Simulation summary

Formula	Symmetry	Method	Remark	E$_{f}$ [eV atom⁻¹]
KNbI6	F-43m	r2SCAN+rVV10	-	-0.75
LaAg2Al2	P4/nmm	r2SCAN meta-GGA	-	-0.38
In3Te	Imm2	r2SCAN+rVV10	-	-0.15
HfSnO$_{4}$	P-4m2	DFT (PBEsol)	-	-2.64
IrPtSn4	P4/mmm	PET-MAD-S 1.6 (machine-learned potential)	-	-0.38
Cu$_{2}$NiGeO$_{4}$	Fmm2	r2SCAN+U	-	-1.05
SrHI$_{3}$O$_{9}$	P2$_{1}$/c	RPBE	it relaxed far from the starting structure	-0.69
RhSb$_{2}$O$_{6}$	P4$_{2}$/mnm	r2SCAN meta-GGA	-	-1.28
Sc$_{3}$S$_{4}$	C2/m	AM05	doubtful: it includes the strain energy of another functional's geometry	-2.04
Cu2ZnHfSe4	I-42m	DFT-LDA	doubtful: it includes the strain energy of another functional's geometry	-0.56
In4PAsN2	P-42m	DFT (PBEsol)	-	0.06
Cd$_{2}$GaNO$_{2}$	Cmc2$_{1}$	SevenNet-l3i5 (machine-learned potential)	-	-0.85
VNb$_{2}$Cr$_{2}$N$_{5}$	Imm2	DFT (PBEsol)	-	-0.90
RbAu(SO4)2	C2/m	r2SCAN meta-GGA	-	-1.32
Ta5NbC6	P-62m	rSCAN	doubtful: it includes the strain energy of another functional's geometry	-0.25
MnGeS3	C222	r2SCAN+rVV10	-	-0.66
SnP	P4/mmm	r2SCAN meta-GGA	-	0.01
Ba2MnTe3	Pnma	r2SCAN+rVV10	-	-1.62
Ca$_{4}$Nb$_{2}$O$_{9}$	P2$_{1}$/c	r2SCAN meta-GGA	-	-3.24
Pb$_{4}$SSe$_{2}$Te	P4/mmm	BEEF-vdW	-	-0.54
Y$_{4}$MgS$_{7}$	Cm	r2SCAN+rVV10	-	-2.29
Ni$_{3}$Pd$_{13}$Te$_{2}$	C2/m	DFT (PBEsol)	-	-0.10
VRu$_{3}$O$_{8}$	Immm	vdW-DF	doubtful: it includes the strain energy of another functional's geometry	-1.53
Mn$_{4}$Fe$_{2}$AlGa	Pmmm	PET-OMat-S (machine-learned potential)	-	-0.11
TlDy$_{15}$O$_{23}$(O$_{2}$)	P1	r2SCAN meta-GGA	-	-3.60
Zr$_{3}$Ta$_{2}$Al	Cmmm	DFT-LDA	doubtful: it includes the strain energy of another functional's geometry	-0.02
CsMnPO3F3	P21	r2SCAN+U	-	-2.71
FeGa2Al	Cmmm	r2SCAN meta-GGA	-	-0.14
AuGe	P6$_{3}$/mmc	r2SCAN meta-GGA	-	0.12
Ta$_{3}$VGa$_{2}$C$_{2}$	P3m1	r2SCAN meta-GGA	-	-0.57
TeSe	P1	rev-vdW-DF2	-	-0.02
VHTeSe	R3m	r2SCAN+rVV10	-	-0.45